* C4H4O4 (Pc): r2SCAN+rVV10 d_NN(H–O) 1.02 angstrom, d_NN(C–H) 1.09 angstrom, d_NN(C–O) 1.23 angstrom
* C6 Dy12 I17 (C2/c): r2SCAN+rVV10 shortest C–C bond length 1.40 angstrom, d_NN(Dy–C) 2.18 angstrom, d_NN(Dy–I) 2.92 angstrom
* Ce2PdGa10 (I4/mmm): r²SCAN shortest Ga–Ga bond length 2.42 angstrom, d_NN(Pd–Ga) 2.57 angstrom, d_NN(Ce–Ga) 3.27 angstrom
* Ca1 La1 Mg2 (Fm-3m): r²SCAN d_NN(Ca–Mg) 3.44 angstrom, d_NN(La–Mg) 3.44 angstrom